First-principles data

* cubic Li3Bi [Fm-3m]: PET-OMAD-S (machine-learned potential) lowest optical phonon at the zone centre (negative if imaginary) 164.7 cm⁻¹, mean linear thermal expansion coefficient at 300 K 38.14 10⁻⁶/K, mean Grüneisen parameter at 300 K 1.570, heat capacity at constant pressure at 300 K 94.32 J/(mol K), entropy at 298.15 K 123.20 J/(mol K)
* Heusler ScNi2Ga: DFT (PBEsol) lowest optical phonon at the zone centre (negative if imaginary) 130.8 cm⁻¹, mean linear thermal expansion coefficient at 300 K 14.04 10⁻⁶/K, mean Grüneisen parameter at 300 K 2.083, heat capacity at constant pressure at 300 K 97.92 J/(mol K), entropy at 298.15 K 131.20 J/(mol K)
* tetragonal CdSc2Se4 [I-4]: PET-OMAD-S (machine-learned potential) lowest optical phonon at the zone centre (negative if imaginary) 49.42 cm⁻¹, mean linear thermal expansion coefficient at 300 K -4.612 10⁻⁶/K, mean Grüneisen parameter at 300 K -0.225, heat capacity at constant pressure at 300 K 165.06 J/(mol K), entropy at 298.15 K 285.74 J/(mol K)
* cubic Li2RhIn [F-43m]: DFT (PBEsol) lowest optical phonon at the zone centre (negative if imaginary) 166.1 cm⁻¹, mean linear thermal expansion coefficient at 300 K 14.31 10⁻⁶/K, mean Grüneisen parameter at 300 K 1.399, heat capacity at constant pressure at 300 K 90.92 J/(mol K), entropy at 298.15 K 115.40 J/(mol K)